Computed values

Calculations on HgGaSbTe (space group R3m) with HSE06+D3 yield a cell volume V (hexagonal axes, 12 atoms) of 363.6 Å³.